First-principles data

Task: estimate the r²SCAN result for NiYbSb [F-43m].
Answer: cell volume 252.0 Å³ and number of atoms in the cell 12

Task: estimate the r²SCAN result for MnTe [F-43m].
Answer: unit cell volume (Z = 4) 259.7 Å³

Task: estimate the r²SCAN result for Pt3B [C2/m].
Answer: conventional cell volume (Z = 4) 221.1 Å³

Q: What does SCAN give for SnLiMg [F-43m]?
A: The unit cell volume (12 atoms) is 259.2 Å³ and the volume per atom is 21.60 Å³.

Task: estimate the r²SCAN result for MgY6La8 [R-3].
Answer: unit cell volume (hexagonal axes) 1582 Å³, number of atoms in the cell 45 and volume per atom 35.15 Å³

Task: estimate the PET-OMAD-S (machine-learned potential) result for BiSc3Te2 [Immm].
Answer: unit cell volume (Z = 2) 298.4 Å³

Q: What does r²SCAN give for V2MgO4 [I4_1/amd]?
A: The conventional cell volume is 295.7 Å³ and the number of atoms in the cell is 28.

Task: estimate the PET-MAD-S 1.6 (machine-learned potential) result for MoNbAs4 [Cm].
Answer: unit-cell volume 213.5 Å³ and number of atoms in the cell 12

Task: estimate the r²SCAN result for beta-antimony dioxide.
Answer: unit cell volume 309.1 Å³, number of atoms in the cell 24 and volume per atom 12.88 Å³

Q: What does PBE+rVV10L give for BiAgBa [P6_3/mmc]?
A: The unit cell volume is 198.8 Å³, the number of atoms in the cell is 6 and the volume per atom is 33.13 Å³.

Task: estimate the GGA-PBE result for Si3Ge2Sn [P3m1].
Answer: unit-cell volume 143.3 Å³, number of atoms in the cell 6 and volume per atom 23.89 Å³

Task: estimate the DFT-LDA result for NaYF4 [P4/mmm].
Answer: unit cell volume (6 atoms) 73.49 Å³